Simulation summary

We ran r2SCAN meta-GGA on C2 Hf3 N1 (Immm, orthorhombic) and found that its root-mean-square Fermi velocity is 0.95 ×10⁶ m/s, its logarithmic moment ωln of the Eliashberg function is 35 meV, its α²F(ω)/ω-weighted RMS phonon energy is 50 meV, its λ⟨ω²⟩ is 920 meV², its median phonon energy weighted by α²F(ω)/ω is 28 meV and its ħω_max is 86 meV. We ran r2SCAN meta-GGA on the 155Gd Mössbauer spectrum of GdNiBi (F-43m) and found that its Gd IS (vs. SmPd3 source) is 0.44 mm/s, its Mössbauer quadrupole coupling of gadolinium is -0.01 mm/s, its EFG Vzz (Gd) is -0.032 ×10²¹ V/m² and its electric field gradient asymmetry η at the gadolinium nucleus is 0.00. When As1 Ga2 In1 N2 (Imm2, orthorhombic) is calculated with r2SCAN meta-GGA, the cell volume per atom is 16 Å^3/atom. We ran r2SCAN meta-GGA on Sr2AuN (Cmcm) and found that its root-mean-square displacement of Sr along one axis at 0 K is 0.042 Å, its root-mean-square displacement of Au along one axis at 0 K is 0.045 Å and its root-mean-square displacement of N along one axis at 0 K is 0.065 Å.